| Formula | Symmetry | Functional | Electronic density of states at the Fermi level N(EF) [per eV per atom] |
|---|---|---|---|
| CrRh2 | Cmcm | r2SCAN | 0.88 |
| Zr2Pd2Sn | P4/mbm | r2SCAN | 0.50 |